DFT results

## GaTa(101) surface in P4/mmm
r2SCAN meta-GGA results
remark: on (101), C nearest to Ga, O to Ga and Ta
energy of CO2's fragments side by side in r2SCAN: -0.78 eV